First-principles data

LiBr in F$\bar{4}$3m, #216
functional: r²SCAN+rVV10
magnetic moment: 0.00 μB/formula unit

ScNi$_2$CuZn$_2$ in P6/mmm, #191
functional: DFT (r2SCAN)
total magnetic moment per formula unit: 0.00 μB

Ca$_2$Tc$_3$O$_8$ in C2/m, #12
functional: DFT (r2SCAN)
magnetic moment: 0.00 μB per formula unit

SrSi$_2$O$_5$ in P$\bar{1}$, #2
functional: r²SCAN+rVV10
total magnetic moment: 0.00 μB per formula unit

rock-salt PbTe in Fm-3m
functional: HSE06+D3
net magnetic moment: 0.00 μB/formula unit

Pt2HfSi in Cmcm
functional: DFT (r2SCAN)
net magnetic moment: 0.00 μB per formula unit

Ti$_3$Ta$_2$N$_6$ in I$\bar{4}$m2, #119
functional: DFT-PBEsol
net magnetic moment: 0.00 μB/formula unit

Co$_2$Ge in Pnma, #62
functional: DFT-PBEsol
magnetic moment: 0.77 μB per formula unit

brownmillerite-type Sr$_2$Fe$_2$O$_5$ in Ima2, #46
functional: r²SCAN+U
magnetic moment: 0.00 μB/formula unit

Mg$_2$NiSbO$_6$ in P2$_1$/m, #11
functional: r²SCAN+U
magnetic moment per formula unit: 1.0 μB

VIn$_{31}$Sn$_{16}$Se$_{16}$ in P2, #3
functional: r²SCAN+rVV10
magnetic moment: 0.00 μB/formula unit

LiBaInBi2 in I-4m2
functional: r²SCAN+rVV10
magnetic moment: 0.00 μB per formula unit

Mo$_2$Mn$_3$Ge$_3$ in P6$_3$/mcm, #193
functional: DFT (r2SCAN)
total magnetic moment per formula unit: 10.86 μB

Tl$_2$CrF$_6$ in P$\bar{3}$m1, #164
functional: WC
remark: other calculations of this phase find no net moment
magnetic moment: 2.00 μB per formula unit

Sr$_2$Zn$_3$(PO$_4$)$_2$(TeO$_3$)$_2$ in P2$_1$/c, #14
functional: r²SCANh
total magnetic moment: 0.00 μB per formula unit

NaFeF$_4$ in I4$_1$md, #109
functional: r²SCAN+U
magnetic moment per formula unit: 0.00 μB

MnHfBr$_6$ in R$\bar{3}$, #148
functional: HISS
total magnetic moment: 0.00 μB per formula unit

Sc$_2$Hf$_2$Al in Cmcm, #63
functional: DFT (r2SCAN)
net magnetisation per formula unit: 0.00 μ_B

FeRh$_5$Ga$_4$ in P4/mmm, #123
functional: DFT-PBEsol
remark: other calculations of this phase find no net moment
total spin moment: 3.98 μB/formula unit

Co7NiGe4 in C2/m
functional: hybrid DFT (HSE06)
remark: doubtful: the cell isn't fully relaxed; another spin order may be lower
net moment per formula unit: 9.81 μB

Rb$_3$Li$_2$GaF$_9$ in P$\bar{3}$m1, #164
functional: DFT (r2SCAN)
total magnetic moment: 1.00 μB/formula unit

TlSe-type TlInS$_2$
functional: r²SCAN+rVV10
total magnetic moment: 0.00 μB per formula unit

Hf$_3$Ga$_2$Ge$_2$SiTe in I$\bar{4}$m2, #119
functional: r²SCAN+rVV10
net magnetisation per formula unit: 0.00 μ_B

U$_2$ZrSe$_3$S$_3$ in P$\bar{6}$2m, #189
functional: DFT (r2SCAN)
magnetic moment per formula unit: 4.00 μB